{"compound": "Zr₂Ni₂Sn", "space_group": "P4/mbm", "system": "(110) face, top layer a half layer of Sn, then Zr", "method": "DFT-r2SCAN", "γ_surf [J m⁻²]": 1.83}
{"compound": "KBaCu₂Sb₂", "space_group": "Pnnm", "system": "(120) face", "method": "r2SCAN+rVV10", "γ_surf [J m⁻²]": 0.75}
{"compound": "MgZnGe2Te5", "space_group": "P3m1", "system": "(01-13) surface", "method": "r2SCAN+rVV10", "γ_surf [J m⁻²]": 0.18}
{"compound": "LaPrNi₈Ru₂", "space_group": "Pmmm", "system": "(010) face", "method": "DFT-r2SCAN", "γ_surf [J m⁻²]": 1.93}
{"compound": "alpha-MnMoO₄", "space_group": "C2/m", "system": "(001) face", "method": "r2SCAN+U", "γ_surf [J m⁻²]": 0.41}
{"compound": "P4ON6", "space_group": "Pnnm", "system": "(011) surface", "method": "DFT-r2SCAN", "γ_surf [J m⁻²]": 0.89}
{"compound": "Cs₄K₃Ge₁₃", "space_group": "P3m1", "system": "(112̄0) face", "method": "DFT-r2SCAN", "remark": "perhaps lowered by a distortion", "γ_surf [J m⁻²]": 0.09}
{"compound": "Zn₂AsI", "space_group": "Pna2₁", "system": "(012) face", "method": "DFT-r2SCAN", "γ_surf [J m⁻²]": 0.40}
{"compound": "GaAlSiO4", "space_group": "Pna21", "system": "(210) surface", "method": "DFT-r2SCAN", "γ_surf [J m⁻²]": 0.69}
{"compound": "Cs24Pr7YO24", "space_group": "Cm", "system": "(11-2) surface", "method": "DFT-r2SCAN", "remark": "perhaps lowered by a distortion", "γ_surf [J m⁻²]": 0.22}
{"compound": "Ag₃In₂", "space_group": "P3̄m1", "system": "(011̄2) face", "method": "DFT-r2SCAN", "γ_surf [J m⁻²]": 0.83}
{"compound": "Rh₂IrGa₃", "space_group": "P4/mmm", "system": "(100) face, top layer a half layer of Ga, then Rh₂Ir", "method": "DFT-r2SCAN", "γ_surf [J m⁻²]": 1.50}
{"compound": "BaGe2O5", "space_group": "Cmce", "system": "(001) surface", "method": "DFT-r2SCAN", "γ_surf [J m⁻²]": 0.36}
{"compound": "EuPdTl₂", "space_group": "Cmcm", "system": "(100) face, top layer EuPdTl₂, then EuPdTl₂", "method": "DFT-r2SCAN", "γ_surf [J m⁻²]": 0.79}
{"compound": "LaB2C2", "space_group": "P4/mbm", "system": "(101) surface", "method": "DFT-PBEsol", "γ_surf [J m⁻²]": 1.79}
{"compound": "WCoBe", "space_group": "Imma", "system": "(211) face", "method": "DFT-r2SCAN", "γ_surf [J m⁻²]": 3.22}
{"compound": "Nb4Mn4Fe9Os3Ge4", "space_group": "R3", "system": "(11-20) surface", "method": "r2SCAN+rVV10", "γ_surf [J m⁻²]": 2.41}
{"compound": "Sc4GeTe4", "space_group": "C2/m", "system": "(110) surface, 3.8 Å film", "method": "DFT-PBEsol", "γ_surf [J m⁻²]": 0.74}
{"compound": "Fe2B", "space_group": "Fddd", "system": "(010) surface, ending in Fe over Fe2B2", "method": "DFT-r2SCAN", "γ_surf [J m⁻²]": 2.60}
{"compound": "AlSiCN", "space_group": "P3m1", "system": "(101̄1) face", "method": "DFT-r2SCAN", "remark": "may be polar", "γ_surf [J m⁻²]": 3.26}
{"compound": "Sc2HfN3", "space_group": "P4/nmm", "system": "(111) surface", "method": "DFT-r2SCAN", "γ_surf [J m⁻²]": 1.81}
{"compound": "CuInGeSe₄", "space_group": "I4̄", "system": "(100) face, top layer a half layer of Se, then a half layer of Se and CuInGe", "method": "r2SCAN+rVV10", "γ_surf [J m⁻²]": 0.56}
{"compound": "KSrCl₃", "space_group": "R3̄", "system": "(101̄7) face", "method": "r2SCAN+rVV10", "remark": "perhaps lowered by a distortion", "γ_surf [J m⁻²]": 0.25}
{"compound": "HgCl₂", "space_group": "Pnma", "system": "(210) face", "method": "r2SCAN+rVV10", "γ_surf [J m⁻²]": 0.16}
{"compound": "Ba₂CoO₃", "space_group": "Immm", "system": "(001) face", "method": "r2SCAN+rVV10", "γ_surf [J m⁻²]": 0.59}
{"compound": "Y₄PtIn₃", "space_group": "P4/mmm", "system": "(110) face, 12.5 Å film", "method": "DFT-HSE06", "remark": "doubtful: it includes the strain energy of another functional's geometry", "γ_surf [J m⁻²]": 0.94}
{"compound": "Sc₂S₃", "space_group": "Fddd", "system": "(001) face, 5.5 Å film", "method": "r2SCAN+D3(BJ)", "γ_surf [J m⁻²]": 0.83}
{"compound": "21R-SiC", "space_group": "R3m", "system": "(112̄0) face, top layer SiC, then SiC", "measured": "SiC (hexagonal, P63mc): mean surface energy = 3 J/m²", "method": "DFT-r2SCAN", "γ_surf [J m⁻²]": 3.10}
{"compound": "AcCN2F", "space_group": "P21/m", "system": "(010) surface, 8.2 Å film", "method": "DFT-HSE06", "γ_surf [J m⁻²]": 0.62}
{"compound": "SrC₂-II", "system": "(101̄) face, top layer C, then Sr", "method": "DFT-r2SCAN", "γ_surf [J m⁻²]": 0.42}
{"compound": "Al2GeSe", "space_group": "I-42d", "system": "(101) surface, ending in half a plane of Al over Se", "method": "DFT-r2SCAN", "γ_surf [J m⁻²]": 0.93}
{"compound": "Pd2CuGa6", "space_group": "P-3m1", "system": "(01-11) surface", "method": "DFT-r2SCAN", "γ_surf [J m⁻²]": 0.95}